Computed values

With r²SCAN with HSE06 band edges, we obtain for a Vac_{Nb} center in hexagonal KNbS2 [P63/mmc, No. 194] (in the growth environment that most promotes this defect) (remark: further charges may be stable) a formation energy (charge +1, Fermi level at VBM) of 4.58 eV, a formation energy (charge 0, Fermi level at VBM) of 4.37 eV, a formation energy (charge -1, Fermi level at VBM) of 4.60 eV, a formation energy (charge -2, Fermi level at VBM) of 5.51 eV and a formation energy (charge -3, Fermi level at VBM) of 6.97 eV.
Calculations on orthorhombic TiP2S6 [Fdd2, No. 43] with r²SCAN yield an ε_inf of 5.53, an ionic permittivity of 3.82, a refractive index n of 2.35, a birefringence magnitude of 0.589, a below-gap reflectance of 0.163 and an electronic dipole polarizability of 34.1 Å³ per formula unit.
Calculations on AlSb(110) contacted by NiSi2 with r²SCAN yield a specific interface energy γi of 0.83 J/m².
With WC, we obtain for rhombohedral SrCoF6 [R-3m, No. 166] a magnetization M of 0.12 μB per atom.
With r²SCAN shifted to the HSE06 gap, we obtain for kyawthuite (BiSbO4) [C2/c] a refractive index in the long-wavelength limit of 2.14, an ε_inf of 4.57, an index of refraction n for 589 nm light of 2.19, a static electronic birefringence of 0.070, a birefringence value (Δn) at λ = 589 nm of 0.076 and a constringence of 29.
Calculations on monoclinic Li3MnV2Se6 [C2/m, No. 12] with HSE yield a calculated bandgap Eg for a single spin orientation of 1.96 eV.
With HSE, we obtain for a F_{Se} center in monoclinic ordered ZnTe0.5Se0.5 [Cm, No. 8] (site 2a: 0.18 0 0.05) an E(+/-) - E_VBM of 1.47 eV and an E_CBM - E(+/-) of 0.63 eV.
Calculations on the HoAs(100)/Tb2O2Te(103) interface with r²SCAN+rVV10 (remark: this method failed a lab check: work of separation) yield a work of separation of 1.51 J/m².
Calculations on CH4N8O4 [Pc] with r²SCAN+rVV10 yield an electron DOS mass mde of 7.0 mₑ, a conduction band effective density of states Nc at 300 K of 4.6e+20 per cm³, a splitting between the lowest and second-lowest conduction bands of 0.00 eV, a hole eff. mass of 15 mₑ, a hole DOS effective mass of 12 mₑ and an effective DOS Nv (T = 300 K) of 1e+21 per cm³.
With GGA-PBEsol, we obtain for tetragonal Mg3NbIr4 [P4/mmm, No. 123] (remark: without LO-TO splitting) an ω_max(Γ) of 371 cm-1.
Calculations on CsNpTaO6 [Imma] with r²SCAN yield a magnetization M of 0.00 μB per atom.
Calculations on monoclinic C6H5F4NO3S [P21/c, No. 14] with r²SCAN+rVV10 yield a formation energy relative to the convex hull of 379 meV/atom, a cohesive energy per atom of 4.56 eV atom⁻¹ and a ρ of 1.94 g/cm3.
Calculations on tetragonal W2MoMn5B2 [P4/mbm, No. 127] with r²SCAN yield an ωp of 2.43 eV, a vF,rms of 2.12 ×10⁵ m/s, a ρ0λ product of 19.3 ×10⁻¹⁶ Ω m², a minimum plasma frequency of 1.82 eV, a maximum Drude plasma frequency of 3.33 eV and a resistivity–mean free path product along the best axis of 10.9 ×10⁻¹⁶ Ω m².
With r²SCAN, we obtain for SrRh2Sb2 [I4/mmm] a ρλ figure of merit along the worst transport axis of 17.3 ×10⁻¹⁶ Ω m² and a spin polarization of the current of 32 %.
With r²SCAN, we obtain for a (100) slab of orthorhombic YRuSi [Pnma, No. 62] (top layer Si, then Ru) a Δz of surface Si (positive away from the slab center) of 0.00 angstrom.
With r²SCAN, we obtain for Dy5Au2Sb [I4/mcm] a C11 of 104 GPa, a C12 of 54.2 GPa, a C13 of 57.6 GPa, a C33 of 92.8 GPa, a C44 of 41.9 GPa and a C66 of 19.9 GPa.